Calculated properties

crystal	symmetry	theory	result
PtRh2Ni6La3	#166	r2SCAN	energy above hull 91 meV/atom; cohesive energy 5.11 eV/atom; states at Fermi level 0.69 per eV per atom; unenhanced Sommerfeld coefficient 19.4 mJ/(mol K²); density 9.93 g/cm³; formation energy with spin-orbit coupling -0.421 eV/atom
Rh2NiSr4C5	#12	r2SCAN	energy above hull 17 meV/atom; cohesive energy 5.29 eV/atom; states at Fermi level 0.39 per eV per atom; unenhanced Sommerfeld coefficient 11.2 mJ/(mol K²); density 5.03 g/cm³